formula & symmetry & functional & result \\
\hline
orthorhombic Pd3Ag2Sn & Cmmm & r2SCAN & number of electrons in occupied 5p states per Sn atom 2.6; normalized first moment of the occupied Sn 5p projected density of states about EF -4.18 eV \\
BaCa3 & Pmmm & r2SCAN & number of electrons in occupied 5p states per Ba atom 6.0; normalized first moment of the occupied Ba 5p projected density of states about EF -14.49 eV \\
CaIrZnSn & C2/m & r2SCAN & number of electrons in occupied 5d states per Ir atom 8.5; normalized first moment of the occupied Ir 5d projected density of states about EF -2.43 eV; number of electrons in occupied 3d states per Zn atom 10; normalized first moment of the occupied Zn 3d projected density of states about EF -7.18 eV; number of electrons in occupied 5s states per Sn atom 1.5; normalized first moment of the occupied Sn 5s projected density of states about EF -7.69 eV \\
La4MgZn3 & Pmmm & r2SCAN & number of electrons in occupied 5d states per La atom 2.7; normalized first moment of the occupied La 5d projected density of states about EF -1.42 eV; number of electrons in occupied 4f states per La atom 0.1; normalized first moment of the occupied La 4f projected density of states about EF -0.85 eV; number of electrons in occupied 3d states per Zn atom 9.9; normalized first moment of the occupied Zn 3d projected density of states about EF -7.14 eV \\